Simulation summary

With r²SCAN, we obtain for Na2Ba2UO2S4 in P-1, triclinic (at 300 K) a lattice contribution to the thermal conductivity along a within one grain of size 100 nm of 0.89 W/(m K), a b-axis lattice thermal conductivity of a single 100 nm grain of 0.73 W/(m K) and a lattice contribution to the thermal conductivity along c within one grain of size 100 nm of 0.79 W/(m K). With r2SCAN+rVV10, we obtain for ZnInGaSe4 in I-4, tetragonal (at 300 K) a lattice contribution to the thermal conductivity along a within one grain of size 100 nm of 3.6 W/(m K), a b-axis lattice thermal conductivity of a single 100 nm grain of 3.6 W/(m K) and a lattice contribution to the thermal conductivity along c within one grain of size 100 nm of 3.0 W/(m K). With r2SCAN+rVV10, we obtain for Ga2Se5 in I4/m, tetragonal (at 600 K) a lattice contribution to the thermal conductivity along a within one grain of size 100 nm of 1.1 W/(m K), a b-axis lattice thermal conductivity of a single 100 nm grain of 1.1 W/(m K) and a lattice contribution to the thermal conductivity along c within one grain of size 100 nm of 1.7 W/(m K). With r²SCAN, we obtain for lanthanum scandium borate in C2/c, monoclinic (at 300 K) a lattice contribution to the thermal conductivity along a within one grain of size 100 nm of 2.7 W/(m K), a b-axis lattice thermal conductivity of a single 100 nm grain of 3.2 W/(m K) and a lattice contribution to the thermal conductivity along c within one grain of size 100 nm of 2.1 W/(m K).